First-principles data

According to r2SCAN meta-GGA, TiCrC2 in R-3m, #166 has a conventional cell volume (hexagonal axes) of 109.5 Å³ and a number of atoms in the cell of 12.

According to HISS+SOC, ZrRu3B in Pm-3m, #221 has a conventional cell volume (Z = 1) of 67.35 Å³.

At the r2SCAN meta-GGA level, CsHg4P3 in P4/mmm, #123 shows a conventional cell volume of 214.1 Å³, a number of atoms in the cell of 8 and a volume per atom of 26.76 Å³.

At the MACE-MPA-0 (machine-learned potential) level, Gd3InO in Pm-3m, #221 shows a conventional cell volume of 115.8 Å³ and a number of atoms in the cell of 5.

According to GGA-PBEsol, cubic BaNbO3 has a conventional cell volume (Z = 1) of 67.87 Å³.

At the r2SCAN meta-GGA level, SrAl2Si2 in P4/nmm, #129 shows a conventional cell volume of 208.6 Å³ and a number of formula units Z of 2.

According to GGA-PBEsol, MgMn2C in R3m, #160 has a conventional cell volume (hexagonal axes, Z = 3) of 142.2 Å³.

At the PET-OMat-S (machine-learned potential) level, B2 MnAu in Pm-3m shows a conventional cell volume (2 atoms) of 33.13 Å³.